MnPt5Si (space group P4/mmm); r²SCAN; plasma frequency: 5.22 eV; rms Fermi velocity: 5.33 ×10⁵ m/s; resistivity times mean free path: 11.0 ×10⁻¹⁶ Ω m²; lowest plasma frequency: 4.75 eV; highest plasma frequency: 5.44 eV; resistivity times mean free path along best axis: 10.6 ×10⁻¹⁶ Ω m²
CoNb2Se4S2 (space group C2/m); r2SCAN+rVV10; plasma frequency: 1.96 eV; rms Fermi velocity: 5.28 ×10⁵ m/s; resistivity times mean free path: 70.7 ×10⁻¹⁶ Ω m²; lowest plasma frequency: 0.12 eV; highest plasma frequency: 3.35 eV; resistivity times mean free path along best axis: 24.5 ×10⁻¹⁶ Ω m²
CuZn2 (space group Pnma); r²SCAN; plasma frequency: 9.04 eV; rms Fermi velocity: 13.0 ×10⁵ m/s; resistivity times mean free path: 7.98 ×10⁻¹⁶ Ω m²; lowest plasma frequency: 8.97 eV; highest plasma frequency: 9.16 eV; resistivity times mean free path along best axis: 7.96 ×10⁻¹⁶ Ω m²
Zr2CoNi6 (space group C2/m); r²SCAN; plasma frequency: 3.24 eV; rms Fermi velocity: 2.51 ×10⁵ m/s; resistivity times mean free path: 13.0 ×10⁻¹⁶ Ω m²; lowest plasma frequency: 2.96 eV; highest plasma frequency: 3.62 eV; resistivity times mean free path along best axis: 10.7 ×10⁻¹⁶ Ω m²
Pd3Pt2Zn (space group Cmmm); r²SCAN; plasma frequency: 5.38 eV; rms Fermi velocity: 4.31 ×10⁵ m/s; resistivity times mean free path: 8.70 ×10⁻¹⁶ Ω m²; lowest plasma frequency: 4.69 eV; highest plasma frequency: 6.31 eV; resistivity times mean free path along best axis: 6.45 ×10⁻¹⁶ Ω m²
PdCu3Al4 (space group P4/mmm); r²SCAN; plasma frequency: 5.60 eV; rms Fermi velocity: 9.08 ×10⁵ m/s; resistivity times mean free path: 15.5 ×10⁻¹⁶ Ω m²; lowest plasma frequency: 4.02 eV; highest plasma frequency: 6.25 eV; resistivity times mean free path along best axis: 12.9 ×10⁻¹⁶ Ω m²
Sc5Mg2Ir2Au (space group P4/mbm); r²SCAN; plasma frequency: 2.55 eV; rms Fermi velocity: 2.39 ×10⁵ m/s; resistivity times mean free path: 20.4 ×10⁻¹⁶ Ω m²; lowest plasma frequency: 2.03 eV; highest plasma frequency: 3.35 eV; resistivity times mean free path along best axis: 13.9 ×10⁻¹⁶ Ω m²
ZrMoZn4 (space group F-43m); r²SCAN; plasma frequency: 2.38 eV; rms Fermi velocity: 2.95 ×10⁵ m/s; resistivity times mean free path: 27.6 ×10⁻¹⁶ Ω m²
LaRhGe3 (space group I4mm); r²SCAN; plasma frequency: 3.97 eV; rms Fermi velocity: 6.17 ×10⁵ m/s; resistivity times mean free path: 20.0 ×10⁻¹⁶ Ω m²; lowest plasma frequency: 3.89 eV; highest plasma frequency: 4.15 eV; resistivity times mean free path along best axis: 17.4 ×10⁻¹⁶ Ω m²
Sc2Ni4Zn3 (space group Cmce); r²SCAN; plasma frequency: 2.91 eV; rms Fermi velocity: 2.95 ×10⁵ m/s; resistivity times mean free path: 18.7 ×10⁻¹⁶ Ω m²; lowest plasma frequency: 2.12 eV; highest plasma frequency: 3.43 eV; resistivity times mean free path along best axis: 14.2 ×10⁻¹⁶ Ω m²
Y3ScPd4 (space group Pmmm); r²SCAN; plasma frequency: 5.61 eV; rms Fermi velocity: 6.57 ×10⁵ m/s; resistivity times mean free path: 10.6 ×10⁻¹⁶ Ω m²; lowest plasma frequency: 5.10 eV; highest plasma frequency: 6.05 eV; resistivity times mean free path along best axis: 9.38 ×10⁻¹⁶ Ω m²
Ti6PtZn5 (space group Cmmm); r²SCAN; plasma frequency: 3.72 eV; rms Fermi velocity: 3.84 ×10⁵ m/s; resistivity times mean free path: 14.6 ×10⁻¹⁶ Ω m²; lowest plasma frequency: 3.18 eV; highest plasma frequency: 4.47 eV; resistivity times mean free path along best axis: 9.40 ×10⁻¹⁶ Ω m²
CeCuF5 (space group C2/c); r²SCAN; plasma frequency: 0.78 eV; rms Fermi velocity: 0.55 ×10⁵ m/s; resistivity times mean free path: 81.4 ×10⁻¹⁶ Ω m²; lowest plasma frequency: 0.13 eV; highest plasma frequency: 1.28 eV; resistivity times mean free path along best axis: 29.9 ×10⁻¹⁶ Ω m²
La2Pt6BSb (space group Cm); r²SCAN; plasma frequency: 3.38 eV; rms Fermi velocity: 4.67 ×10⁵ m/s; resistivity times mean free path: 21.7 ×10⁻¹⁶ Ω m²; lowest plasma frequency: 2.77 eV; highest plasma frequency: 4.18 eV; resistivity times mean free path along best axis: 15.6 ×10⁻¹⁶ Ω m²
SrCaN (space group C2/m); r2SCAN+rVV10; plasma frequency: 2.66 eV; rms Fermi velocity: 5.07 ×10⁵ m/s; resistivity times mean free path: 35.4 ×10⁻¹⁶ Ω m²; lowest plasma frequency: 0.90 eV; highest plasma frequency: 3.24 eV; resistivity times mean free path along best axis: 23.5 ×10⁻¹⁶ Ω m²
Nb2Mo8Ga (space group C2/m); r²SCAN; plasma frequency: 3.63 eV; rms Fermi velocity: 3.55 ×10⁵ m/s; resistivity times mean free path: 14.6 ×10⁻¹⁶ Ω m²; lowest plasma frequency: 3.06 eV; highest plasma frequency: 4.35 eV; resistivity times mean free path along best axis: 11.3 ×10⁻¹⁶ Ω m²
CaLaPdSi3 (space group Fmmm); r²SCAN; plasma frequency: 1.88 eV; rms Fermi velocity: 3.84 ×10⁵ m/s; resistivity times mean free path: 58.6 ×10⁻¹⁶ Ω m²; lowest plasma frequency: 1.58 eV; highest plasma frequency: 2.33 eV; resistivity times mean free path along best axis: 41.0 ×10⁻¹⁶ Ω m²
Zr3Cu4Zn2 (space group P-3m1); r²SCAN; plasma frequency: 2.83 eV; rms Fermi velocity: 3.18 ×10⁵ m/s; resistivity times mean free path: 21.3 ×10⁻¹⁶ Ω m²; lowest plasma frequency: 2.73 eV; highest plasma frequency: 3.04 eV; resistivity times mean free path along best axis: 20.4 ×10⁻¹⁶ Ω m²
NbNi6Te2 (space group I4mm); r²SCAN; plasma frequency: 2.94 eV; rms Fermi velocity: 2.95 ×10⁵ m/s; resistivity times mean free path: 18.9 ×10⁻¹⁶ Ω m²; lowest plasma frequency: 1.94 eV; highest plasma frequency: 3.33 eV; resistivity times mean free path along best axis: 14.9 ×10⁻¹⁶ Ω m²
TaZn2 (space group P63/mmc); r²SCAN; plasma frequency: 2.70 eV; rms Fermi velocity: 3.55 ×10⁵ m/s; resistivity times mean free path: 27.2 ×10⁻¹⁶ Ω m²; lowest plasma frequency: 2.51 eV; highest plasma frequency: 3.06 eV; resistivity times mean free path along best axis: 21.4 ×10⁻¹⁶ Ω m²
V3Cr2Pd (space group P4/mmm); r²SCAN; plasma frequency: 3.31 eV; rms Fermi velocity: 2.61 ×10⁵ m/s; resistivity times mean free path: 14.8 ×10⁻¹⁶ Ω m²; lowest plasma frequency: 2.63 eV; highest plasma frequency: 3.60 eV; resistivity times mean free path along best axis: 12.6 ×10⁻¹⁶ Ω m²
NiAs-type TiAs; r²SCAN; plasma frequency: 3.50 eV; rms Fermi velocity: 3.18 ×10⁵ m/s; resistivity times mean free path: 13.5 ×10⁻¹⁶ Ω m²; lowest plasma frequency: 2.95 eV; highest plasma frequency: 4.40 eV; resistivity times mean free path along best axis: 9.00 ×10⁻¹⁶ Ω m²
Sc2Ge (space group P4/nmm); r²SCAN; plasma frequency: 2.15 eV; rms Fermi velocity: 2.60 ×10⁵ m/s; resistivity times mean free path: 30.0 ×10⁻¹⁶ Ω m²; lowest plasma frequency: 1.97 eV; highest plasma frequency: 2.24 eV; resistivity times mean free path along best axis: 27.3 ×10⁻¹⁶ Ω m²
ZrTaMn2Ir2Al2 (space group P-4m2); r²SCAN; plasma frequency: 2.58 eV; rms Fermi velocity: 2.67 ×10⁵ m/s; resistivity times mean free path: 20.7 ×10⁻¹⁶ Ω m²; lowest plasma frequency: 2.51 eV; highest plasma frequency: 2.71 eV; resistivity times mean free path along best axis: 18.4 ×10⁻¹⁶ Ω m²